DFT results

PBEsol+DMFT gives V5S4 [#87] (uniaxially strained by +0.5% along [001]) a Sommerfeld constant of 19.350 mJ/(mol K²).
PBEsol+DMFT gives the (110) surface of NbIr4Al5 [P4/mmm] (4.2 Å film) a Sommerfeld constant of 11.00 mJ/(mol K²).
PBEsol+DMFT gives Ru3RhAl4 [#65] a Sommerfeld constant of 14.544 mJ/(mol K²).
PBEsol+DMFT predicts that Nb3Si5C8 [#156] has a Sommerfeld constant of 16.03 mJ/(mol K²).
In experiments on unstrained TiSi2 (face-centred orthorhombic, Fddd), the Sommerfeld coefficient is 3.36 mJ/(mol K²) (single crystal, low-temperature heat capacity). PBEsol+DMFT gives C49 TiSi2 (uniaxially strained by +3% along [001]) a Sommerfeld constant of 2.097 mJ/(mol K²).
PBEsol+DMFT predicts that TiPd7Cu4 [#164] has a Sommerfeld constant of 13.04 mJ/(mol K²).
PBEsol+DMFT predicts that 1T-VSe2 [#164] has a Sommerfeld constant of 12.096 mJ/(mol K²).
PBEsol+DMFT predicts that SrRh2O6 [P-31m] has a Sommerfeld constant of 37.422 mJ/(mol K²).
PBEsol+DMFT predicts that CsTiTeSe [Cc] has a Sommerfeld constant of 27.652 mJ/(mol K²).
PBEsol+DMFT gives Ba2SrMnO6 [#225] a Sommerfeld constant of 45.76 mJ/(mol K²).
PBEsol+DMFT gives Mn2As [#216] a Sommerfeld constant of 16.608 mJ/(mol K²).
PBEsol+DMFT predicts that Hf2ZrTa3Cr6 [#65] has a Sommerfeld constant of 82.20 mJ/(mol K²).
PBEsol+DMFT gives AuPd2Sn [#123] a Sommerfeld constant of 5.336 mJ/(mol K²).
PBEsol+DMFT gives YRh4Ge2 [P42/mnm] a Sommerfeld constant of 10.766 mJ/(mol K²).
PBEsol+DMFT gives TiTaB3(0 0 1) surface [#63] (7.7 Å thick layer) a Sommerfeld constant of 5.720 mJ/(mol K²).
PBEsol+DMFT gives TaRh(0 0 1) surface [#129] (6.0 Å thick layer) a Sommerfeld constant of 8.076 mJ/(mol K²).